Computed values

Crystal & Symmetry & Method & Remark & Result \\
\hline
Li6FeCl8 & I4/mmm & r2SCAN+U & has imaginary modes; without LO-TO splitting & ω$_{max}$(Γ) 400 1/cm \\
Ba$_{4}$FeTaO$_{8}$ & Cmmm & r2SCAN+U and HSE06 & - & largest ω$_{LO}$ among the polar modes 637 1/cm \\
Ir$_{2}$Cu$_{5}$ & C2/m & r2SCAN & - & ΔH$_{f}$ 0.1 eV/atom \\
TaB & Cmcm & r2SCAN & - & ρλ product 14.6 10⁻¹⁶ Ω m²; ρλ along the best axis 12.9 10⁻¹⁶ Ω m²; ρ$_{0λ}$ along the worst transport axis 19.3 10⁻¹⁶ Ω m²; charge-current spin polarization P$_{j}$ (majority spin positive) 0.00 % \\